According to r2SCAN, SrSbF5 (space group Pbcm) has a formation energy relative to the convex hull of 0.0 meV per atom, a cohesive energy of 4.52 eV per atom, a density of 4.67 g/cm^3 and a heat of formation with spin-orbit effects included of -3.261 eV per atom. At the r2SCAN level, hexagonal Al3BC3 (space group P6_3cm) shows a formation energy relative to the convex hull of 0.0 meV per atom, a cohesive energy of 5.91 eV per atom and a density of 2.66 g/cm^3. When Al3BC3 (phase not stated) is measured, the density is 2.58 g/cm³ (ceramic). At the r2SCAN+rVV10 level, rhombohedral Na2TlSnBr6 (space group R3) shows a formation energy relative to the convex hull of 88 meV per atom, a cohesive energy of 2.86 eV per atom, a density of 4.38 g/cm^3 and a heat of formation with spin-orbit effects included of -1.140 eV per atom. At the r2SCAN level, orthorhombic BaMo2O5(SeO3)2 (space group Cmc2_1) shows a formation energy relative to the convex hull of 0.0 meV per atom, a cohesive energy of 4.94 eV per atom and a density of 4.43 g/cm^3. At the r2SCAN+rVV10 level, monoclinic CsRbTiTe3 (space group C2/m) shows a formation energy relative to the convex hull of 18 meV per atom, a cohesive energy of 3.45 eV per atom, a density of 4.18 g/cm^3 and a heat of formation with spin-orbit effects included of -1.102 eV per atom. At the r2SCAN level, CsMg(NH)(NH2) (space group Pnma) shows a formation energy relative to the convex hull of 0.0 meV per atom, a cohesive energy of 3.28 eV per atom and a density of 3.21 g/cm^3. At the r2SCAN+rVV10 level, tetragonal Ra2NpS6 (space group P4_2/nmc) shows a formation energy relative to the convex hull of 4 meV per atom, a cohesive energy of 4.71 eV per atom, a density of 6.03 g/cm^3 and a heat of formation with spin-orbit effects included of -1.733 eV per atom. At the r2SCAN+U level, tetragonal Ag2VF6 (space group P4_2/mnm) shows a formation energy relative to the convex hull of 8 meV per atom and a density of 4.65 g/cm^3. According to r2SCAN+rVV10, Rb3Hg2Cl7 (space group I4/mmm) has a formation energy relative to the convex hull of 28 meV per atom, a cohesive energy of 2.68 eV per atom, a density of 4.13 g/cm^3 and a heat of formation with spin-orbit effects included of -1.579 eV per atom. At the r2SCAN level, orthorhombic RbNb3O6(TeO3)2 (space group Pbcm) shows a formation energy relative to the convex hull of 0.0 meV per atom, a cohesive energy of 5.54 eV per atom, a density of 5.08 g/cm^3 and a heat of formation with spin-orbit effects included of -2.277 eV per atom. At the r2SCAN+rVV10 level, PtC6N4H12Cl2 (space group P-1) shows a formation energy relative to the convex hull of 294 meV per atom, a cohesive energy of 4.22 eV per atom, a density of 2.54 g/cm^3 and a heat of formation with spin-orbit effects included of -0.125 eV per atom. At the r2SCAN level, monoclinic K3Pr2SmO6 (space group C2/m) (remark: 4f levels left out) shows a formation energy relative to the convex hull of 2 meV per atom and a density of 5.02 g/cm^3. According to r2SCAN+rVV10, C12H16Cl4N2Pd (space group C2/m) has a formation energy relative to the convex hull of 138 meV per atom, a cohesive energy of 4.50 eV per atom and a density of 1.85 g/cm^3. According to r2SCAN+U, Ba3NpO6 (space group C2/m) has a formation energy relative to the convex hull of 10 meV per atom and a density of 6.73 g/cm^3. At the r2SCAN+rVV10 level, hexagonal RbCmS2 (space group P6_3/mmc) shows a formation energy relative to the convex hull of 0.0 meV per atom, a cohesive energy of 4.84 eV per atom, a density of 5.85 g/cm^3, a total magnetization of 0.00 μB per formula unit and a heat of formation with spin-orbit effects included of -2.043 eV per atom. At the r2SCAN+U level, trigonal Cr2UO6 (space group P-31m) shows a formation energy relative to the convex hull of 0.0 meV per atom and a density of 7.25 g/cm^3. Measurements on Cr2UO6 (phase not stated) find a density of 7.31 g/cm³ (calculated from X-ray cell, powder X-ray diffraction).